| formula | space group | functional | result |
|---|---|---|---|
| NiU₃O₁₀ | P1̄ | r²SCAN+U | convex hull distance ΔE_hull 0.0 meV/atom; D_calc 7.69 g/cm3 |
| HgIn₂TeS₃ | P1 | r²SCAN+rVV10 | convex hull distance ΔE_hull 67 meV/atom; cohesive energy 3.07 eV/atom; D_calc 5.54 g/cm3; formation energy E_f calculated with spin–orbit coupling (SOC) -0.533 eV/atom |
| BaNpTcO₆ | P312 | r²SCAN+U | convex hull distance ΔE_hull 104 meV/atom; D_calc 6.37 g/cm3 |
| Sr2Cu2HfSe5 | C2/m | DFT (r2SCAN) | convex hull distance ΔE_hull 11 meV/atom; cohesive energy 4.49 eV/atom; D_calc 6.21 g/cm3; formation energy E_f calculated with spin–orbit coupling (SOC) -1.451 eV/atom |
| monoclinic NbO(PO4) | P21/c | DFT (r2SCAN) | convex hull distance ΔE_hull 0.0 meV/atom; cohesive energy 6.13 eV/atom; D_calc 3.39 g/cm3 |
| Rb₂PtS₂ | Immm | r²SCAN+rVV10 | convex hull distance ΔE_hull 0.0 meV/atom; cohesive energy 3.89 eV/atom; D_calc 5.54 g/cm3; formation energy E_f calculated with spin–orbit coupling (SOC) -1.094 eV/atom |
| KNaNbCl₆ | P3̄1c | r²SCAN+rVV10 | convex hull distance ΔE_hull 39 meV/atom; cohesive energy 3.73 eV/atom; D_calc 2.38 g/cm3 |
| ZnIn2TeSe3 | P1 | r²SCAN+rVV10 | convex hull distance ΔE_hull 9 meV/atom; cohesive energy 3.17 eV/atom; D_calc 5.49 g/cm3; formation energy E_f calculated with spin–orbit coupling (SOC) -0.660 eV/atom |
| C12H12I3N2Sb | P-1 | r²SCAN+rVV10 | convex hull distance ΔE_hull 182 meV/atom; cohesive energy 4.65 eV/atom; D_calc 2.68 g/cm3; formation energy E_f calculated with spin–orbit coupling (SOC) -0.074 eV/atom |
| RbPuTe2 | R-3m | r²SCAN+rVV10 | convex hull distance ΔE_hull 0.0 meV/atom; cohesive energy 3.84 eV/atom; D_calc 6.29 g/cm3; formation energy E_f calculated with spin–orbit coupling (SOC) -1.429 eV/atom |
| PbIn₂Br₈ | C2/c | r²SCAN+rVV10 | convex hull distance ΔE_hull 64 meV/atom; cohesive energy 2.80 eV/atom; D_calc 4.73 g/cm3; formation energy E_f calculated with spin–orbit coupling (SOC) -0.928 eV/atom |
| C₁₉H₁₂Cl₂N₂O₄ | P1̄ | r²SCAN+rVV10 | convex hull distance ΔE_hull 380 meV/atom; cohesive energy 5.19 eV/atom; D_calc 1.60 g/cm3 |
| Ba5Bi3O | I4/mcm | r²SCAN+rVV10 | convex hull distance ΔE_hull 4 meV/atom; cohesive energy 3.99 eV/atom; D_calc 6.40 g/cm3; formation energy E_f calculated with spin–orbit coupling (SOC) -1.581 eV/atom |
| Sr₃AlHO₄ | I4/mcm | DFT (r2SCAN) | convex hull distance ΔE_hull 0.0 meV/atom; cohesive energy 5.28 eV/atom; D_calc 4.65 g/cm3 |
| Rb₃LaPu₂O₉ | P3m1 | DFT (r2SCAN) | convex hull distance ΔE_hull 52 meV/atom; cohesive energy 5.23 eV/atom; D_calc 6.77 g/cm3; formation energy E_f calculated with spin–orbit coupling (SOC) -2.751 eV/atom |
| CuZn₃W₄O₁₆ | P2 | r²SCAN+U | convex hull distance ΔE_hull 5 meV/atom; D_calc 7.89 g/cm3 |